Simulation summary

Calculations on LaYAsTe (R3m) with r2SCAN+rVV10 yield a 4p-projected electron count per As site in the occupied bands of 3.8, a centroid of the occupied As 4p PDOS (E_F = 0) of -2.95 eV, a 5s-projected electron count per Te site in the occupied bands of 1.6, a centroid of the occupied Te 5s PDOS (E_F = 0) of -12.20 eV, a 5p-projected electron count per Te site in the occupied bands of 4.5 and a centroid of the occupied Te 5p PDOS (E_F = 0) of -3.87 eV. With r2SCAN, we obtain for WNiIr2 (I4/mmm) a 5d-projected electron count per W site in the occupied bands of 4.8, a centroid of the occupied W 5d PDOS (E_F = 0) of -3.69 eV, a 3d-projected electron count per Ni site in the occupied bands of 8.8, a centroid of the occupied Ni 3d PDOS (E_F = 0) of -1.92 eV, a 5d-projected electron count per Ir site in the occupied bands of 7.9 and a centroid of the occupied Ir 5d PDOS (E_F = 0) of -3.67 eV. With r2SCAN+rVV10, we obtain for Rb2MgGaSb2 (Ibam) a 4p-projected electron count per Rb site in the occupied bands of 6.0, a centroid of the occupied Rb 4p PDOS (E_F = 0) of -12.89 eV, a 4s-projected electron count per Ga site in the occupied bands of 1.5, a centroid of the occupied Ga 4s PDOS (E_F = 0) of -5.60 eV, a 4p-projected electron count per Ga site in the occupied bands of 1.8 and a 5s-projected electron count per Sb site in the occupied bands of 1.7. Calculations on Pt5Ga (Cmmm) with r2SCAN yield a 5d-projected electron count per Pt site in the occupied bands of 8.9, a centroid of the occupied Pt 5d PDOS (E_F = 0) of -3.49 eV, a 4s-projected electron count per Ga site in the occupied bands of 1.2, a centroid of the occupied Ga 4s PDOS (E_F = 0) of -7.73 eV, a 4p-projected electron count per Ga site in the occupied bands of 2.2 and a centroid of the occupied Ga 4p PDOS (E_F = 0) of -5.10 eV. Calculations on Ca2MgIr2Sn3 (Cm) with r2SCAN yield a 5d-projected electron count per Ir site in the occupied bands of 8.4, a centroid of the occupied Ir 5d PDOS (E_F = 0) of -2.44 eV, a 5s-projected electron count per Sn site in the occupied bands of 1.5, a centroid of the occupied Sn 5s PDOS (E_F = 0) of -7.70 eV, a 5p-projected electron count per Sn site in the occupied bands of 3.1 and a centroid of the occupied Sn 5p PDOS (E_F = 0) of -3.10 eV. With r2SCAN+U, we obtain for CoFeF6 (P-1) a 3d-projected electron count per Co site in the occupied bands of 6.6, a normalized first moment of the occupied Co 3d projected density of states about the VBM of -4.38 eV, a 3d-projected electron count per Fe site in the occupied bands of 5.5, a normalized first moment of the occupied Fe 3d projected density of states about the VBM of -5.09 eV, a 2p-projected electron count per F site in the occupied bands of 5.7 and a normalized first moment of the occupied F 2p projected density of states about the VBM of -2.32 eV. Calculations on Sr2Cu3GaSn4 (P-4m2) with r2SCAN yield a 5s-projected electron count per Sn site in the occupied bands of 1.5, a centroid of the occupied Sn 5s PDOS (E_F = 0) of -7.47 eV, a 5p-projected electron count per Sn site in the occupied bands of 3.2 and a centroid of the occupied Sn 5p PDOS (E_F = 0) of -2.79 eV. With r2SCAN, we obtain for Na5Cu3(PO4)4 (P-1) a 3d-projected electron count per Cu site in the occupied bands of 9.1, a centroid of the occupied Cu 3d PDOS (E_F = 0) of -2.65 eV, a 3p-projected electron count per P site in the occupied bands of 1.1, a centroid of the occupied P 3p PDOS (E_F = 0) of -5.53 eV, a 2p-projected electron count per O site in the occupied bands of 5.1 and a centroid of the occupied O 2p PDOS (E_F = 0) of -3.41 eV.